DFT results

[MACE-MPA-0 (machine-learned potential)] NiAuPb₄ in I422, tetragonal: unit cell volume (Z = 2) = 294.8 Å³, volume per atom = 24.57 Å³
[DFT-r2SCAN] Hf₂Zn₂Ga in P4/mbm, tetragonal: unit cell volume (Z = 2) = 172.2 Å³, volume per atom = 17.22 Å³